Simulation summary

* spinel manganese thiochromite: revPBE cell volume V (56 atoms) 1050 Å³, volume per atom 18.75 Å³
* Fe3Pt6Cu (P21/m): r²SCAN conventional cell volume (Z = 2) 283.8 Å³, volume per atom 14.19 Å³
* VNbCSn (P-3m1): r²SCAN unit cell volume (8 atoms) 117.9 Å³
* B1 rubidium bromide: PET-MAD-S 1.6 (machine-learned potential) unit-cell volume 334.0 Å³, number of formula units Z 4, volume per atom 41.75 Å³
* VWMo2Si8 (I-4m2): AM05 unit cell volume (Z = 2) 312.3 Å³
* Ti2Sn3O10 (P-421m): r2SCAN+rVV10 conventional cell volume 340.2 Å³, number of formula units Z 2
* Rb2SnI6 (Fm-3m): PBEsol+D3 unit cell volume (36 atoms) 1504 Å³
* NpAl4 (Imma): r²SCAN conventional cell volume 379.8 Å³, number of formula units Z 4
* Au2HfGa (I4/mmm): r²SCAN cell volume V (Z = 2) 143.0 Å³, volume per atom 17.87 Å³
* BaMgIn2 (Fm-3m): r2SCAN+D3(BJ) unit cell volume 469.8 Å³, number of atoms in the cell 16
* NiMnO2 (R-3m): r²SCAN unit cell volume (hexagonal axes) 117.4 Å³, number of formula units Z 3
* MgPb3Sn2S6 (P3m1): GGA-PBEsol volume of the conventional unit cell 284.0 Å³, number of formula units Z 1, volume per atom 23.67 Å³
* YAgS2 (I41md): HSE unit cell volume (Z = 4) 353.3 Å³
* CoPt (Pmma): MACE-MPA-0 (machine-learned potential) (remark: not the ground state) volume of the unit cell (4 atoms) 53.89 Å³
* In3Al2P4Sb (R3m): GGA-PBEsol cell volume (hexagonal axes) 747.0 Å³, number of formula units Z 3, volume per atom 24.90 Å³
* Cu3GaS4 (I-42m): HSE conventional cell volume 291.5 Å³, number of atoms in the cell 16, volume per atom 18.22 Å³